Calculated properties

wurtzite GaN, C substituting for Ga complexed with Sn substituting for Ga | r2SCAN | binding energy (positive if they attract) (C_Ga(+1) + Sn_Ga(+1) → C_Ga–Sn_Ga(+2)): -0.33 eV
monoclinic HfO₂ (P2₁/c), Zr substituting for Hf complexed with Li at an interstitial site | PBE0 (remark: some electrons of Zr_Hf–Li_i(0) may be the host's own) | binding energy (positive if they attract) (Zr_Hf(0) + Li_i(0) → Zr_Hf–Li_i(0)): 0.29 eV
corundum (Al₂O₃), Ti substituting for Al complexed with Zn substituting for Al | PBE0 | binding energy (positive if they attract) (Ti_Al(+1) + Zn_Al(+1) → Ti_Al–Zn_Al(+2)): -0.21 eV | binding energy (positive if they attract) (Ti_Al(+1) + Zn_Al(0) → Ti_Al–Zn_Al(+1)): 0.20 eV | binding energy (positive if they attract) (Ti_Al(+1) + Zn_Al(-1) → Ti_Al–Zn_Al(0)): 0.69 eV | binding energy (positive if they attract) (Ti_Al(0) + Zn_Al(-1) → Ti_Al–Zn_Al(-1)): 0.14 eV | binding energy (positive if they attract) (Ti_Al(-1) + Zn_Al(-1) → Ti_Al–Zn_Al(-2)): -0.44 eV
diamond cubic Si (Fd-3m), In on Si's site next to interstitial C | HSE06 | binding energy (positive if they attract) (Fermi level at the valence band's top): 1.02 eV | binding energy (positive if they attract) (Fermi level at mid-gap): 0.91 eV | binding energy (positive if they attract) (Fermi level at the conduction band's bottom): 0.69 eV | binding energy (positive if they attract) (between neutral defects): 1.35 eV
zinc-blende GaAs, Be substituting for Ga complexed with Be substituting for Ga | HSE06 | binding energy (positive if they attract) (Be_Ga(-1) + Be_Ga(-1) → Be_Ga–Be_Ga(-2)): -0.32 eV
monoclinic ZrO2 (P21/c), Al on Zr's site next to Ga on Zr's site | HSE06 | binding energy (positive if they attract) (Al_Zr(0) + Ga_Zr(0) → Al_Zr–Ga_Zr(0)): 1.72 eV | binding energy (positive if they attract) (Al_Zr(-1) + Ga_Zr(-1) → Al_Zr–Ga_Zr(-2)): 0.11 eV
low quartz (SiO₂), N substituting for O complexed with P substituting for Si | r2SCAN | binding energy (positive if they attract) (N_O(0) + P_Si(+1) → N_O–P_Si(+1)): 0.37 eV | binding energy (positive if they attract) (N_O(-1) + P_Si(+1) → N_O–P_Si(0)): 2.41 eV